Cu2ZrTeSe2 (space group C2/m) was studied in r2SCAN shifted to the HSE06 gap, where its refractive index at long wavelengths equals 3.48, its electronic permittivity equals 12.1, its refractive index at 589 nm equals 3.73, its birefringence at long wavelengths equals 0.386, its birefringence at 589 nm equals 0.553 and its onset of direct absorption at 1 per μm equals 0.85 eV.
BaIrAl₂ (space group Cmcm) was studied in r²SCAN, where its volume equals 24.0 Å³ per atom.
Within r2SCAN with HSE06 band edges, interstitial Se in Ga₂GeSe (space group I4̄2d) (in the growth that favours it most) is found to have a formation energy with Fermi level in mid gap of 3.04 eV.
Within PBEsol, V4C2GaSn (space group P-6m2) is found to have a density of states within about 0.2 eV of the Fermi level of 0.619 states/eV per atom, a shear modulus (Hill average) of 112.1 GPa, a Young's modulus (Hill average) of 278.7 GPa, an elastic constant C11 of 322.3 GPa, an elastic constant C12 of 100.0 GPa and an elastic constant C13 of 119.7 GPa.
Nb2Pb (space group I4/mmm) was studied in HSE06, where its lowest optical phonon at the zone centre (negative if imaginary) equals 139.6 cm⁻¹.
Within r2SCAN+rVV10, TlNdTe₂ (space group R3̄m) (at 300 K) is found to have a lattice thermal conductivity (a) of 1.3 W/(m K), a lattice thermal conductivity (b) of 1.3 W/(m K) and a lattice thermal conductivity (c) of 1.1 W/(m K).
Within DD-RSH-CAM, antisite Sb on the In sublattice in InAl₂Sb₃ (space group Cc) (remark: further charges may be stable) is found to have a transition level below conduction band (+2/+1) of 1.14 eV, a transition level above valence band (+1/0) of 0.89 eV and a transition level below conduction band (+1/0) of 0.78 eV.
Within r²SCAN, AgMoBr₆ (space group R3̄) is found to have a magnon bandwidth of 257 meV.
Within r²SCAN, TbRu₂Si₂ (space group I4/mmm) is found to have a shear modulus of 87.8 GPa, a Young's modulus of 223 GPa, a Poisson ratio of 0.27, a density of 8.36 g/cm³, a hydrostatic bulk modulus of 159 GPa and a universal anisotropy index of 0.21.
Within r2SCAN+U, Cs₄Cu₄MgCoAlF₂₄ (space group P2/m) is found to have an energy of formation of -2.50 eV per atom.
Within r²SCAN, Sr2Pd7Al12 (space group P-6) is found to have a wavelength (dip in reflectance) of 480 nm and a reflectance (dip in reflectance) of 47 %.
As measured, HfO2 (P21/c) has a formation enthalpy of -3.845 eV/atom (monoclinic, 298 K). monoclinic HfO₂ (space group P2₁/c) was studied in r2SCAN0, where its energy of formation equals -3.88 eV per atom.
Within r2SCAN with HSE06 band edges, Li incorporated on the Cd sublattice in wurtz-stannite Cu₂CdSiS₄ (in the growth that favours it most) is found to have a formation energy with Fermi level in mid gap of -0.22 eV.
Within MACE-MPA-0 (machine-learned potential), ordered Si₀.₅Ge₀.₁Sn₀.₄ (space group R3m) is found to have a lowest optical phonon at the zone centre (negative if imaginary) of 37.15 cm⁻¹.
Within HSE06, InGaAl4N2P4 (space group Cm) is found to have a calculated band gap of 1.49 eV.
Within r2SCAN+D3(BJ), HfZr₂S₂Se₄ (space group P3m1) (+1.5% biaxial strain in the (0001) plane, other dimensions held) is found to have a lowest optical phonon at the zone centre (negative if imaginary) of 18.60 cm⁻¹.